Calculated properties

Task: estimate the r²SCAN result for hexagonal SrYNi$_2$P$_2$ [P6$_3$/mmc, hexagonal].
Answer: average Bader volume of Sr 18.2 Å3, average Bader volume of Y 14.4 Å3, average Bader volume of Ni 16.0 Å3 and average Bader volume of P 22.5 Å3

Q: What does r²SCAN+rVV10 give for Tl2PdBr2Cl2 [Cmmm]?
A: The a-axis electron effective mass is 0.47 m_0, the electron m* (∥ b) is 0.63 m_0 and the c-axis electron effective mass is 3.4 m_0.

Q: What does r²SCAN+U give for super-tetragonal BFO?
A: The E_above_hull is 19 meV/atom, the density is 7.83 g/cm3 and the formation energy with SOC is -1.423 eV per atom.
In the lab, BiFeO3 (R3c) shows a density of 8.4 g/cm³.

Task: estimate the r²SCAN result for monoclinic Na$_2$Y$_2$O(BO$_3$)$_2$ [P2$_1$/c, monoclinic].
Answer: electron m* (∥ b) 0.63 m_0, electron effective mass perpendicular to the ab plane 0.65 m_0 and a-axis electron effective mass 0.70 m_0

Q: What does r²SCAN+U give for Mn3Cr2Nb(PO4)6 [P1]?
A: The second-order elastic constant C$_{24}$ is -12.6 GPa, the second-order elastic constant C$_{25}$ is -8.7 GPa, the second-order elastic constant C$_{26}$ is -18.5 GPa, the second-order elastic constant C$_{34}$ is -3.9 GPa, the second-order elastic constant C$_{35}$ is -11.6 GPa and the second-order elastic constant C$_{36}$ is -15.6 GPa.

Q: What does MS0 give for the (001) surface of Pb5Sn2Se7 [C2/m] (9.5 Å film)?
A: The surface electron affinity is 4.0 eV.

Q: What does r²SCAN give for rhombohedral Zr$_6$OS [R$\bar{3}$, rhombohedral]?
A: The Zr 4d partial density of states at the Fermi level per eV per Zr atom is 0.56, the O 2p partial density of states at the Fermi level per eV per O atom is 0.034 and the S 3p partial density of states at the Fermi level per eV per S atom is 0.018.

Task: estimate the r²SCAN+D3(BJ) result for triclinic SbI$_3$Br$_2$Cl$_6$ [P$\bar{1}$, triclinic] (under an applied pressure of 6 GPa).
Answer: average volume per atom 25 Å³/atom

Q: What does HSE give for monoclinic titanium niobate (TiNb$_2$O$_7$) [Cm, monoclinic]?
A: The calculated minimum vertical gap between the valence and conduction bands is 3.80 eV and the calculated band gap in the presence of spin-orbit coupling is 3.54 eV.

Task: estimate the r²SCAN result for Sc2Ir3In [P-3m1].
Answer: B$_0$ 189 GPa

Q: What does HSE give for orthorhombic zinc tin nitride [Pna2$_1$, orthorhombic]?
A: The calculated band gap is 1.3 eV.

Q: What does r²SCAN+U+rVV10 give for CsTlFe2I8 [P-3]?
A: The net magnetization is 0.0 μ_B/atom.